C$_{24}$H$_{12}$N$_{2}$S$_{2}$ (P$\bar{1}$) was studied in r²SCAN+rVV10, where its formation enthalpy equals 0.1 eV atom⁻¹. Ti$_{3}$In (Pm$\bar{3}$n) was studied in r2SCAN, where its average volume per atom equals 18 Å^3/atom.